Computed values

FePt5 (Cmmm, No. 65), ferromagnetic configuration by r²SCAN (remark: doubtful: it includes the strain energy of another functional's geometry) => ΔEf -0.21 eV atom⁻¹
La3O7W (P21/m, No. 11), (001) surface plane, terminated by a half-occupied layer of O, with O and O beneath and, on the other side, terminated by a half-occupied layer of O, with O beneath by r2SCAN+U => averaged surface energy E_surf 0.90 J/m², mean tensile surface stress averaged over in-plane directions 0.7 N/m
Ta4Zn5 (I4/mmm, No. 139) by r²SCAN => L* value 76, a* value 0.00, CIELAB b* 1, C* 1
HfMn2V (Fm-3m, No. 225) by r2SCAN + spin-orbit coupling => spin contribution to the magnetization 0.50 T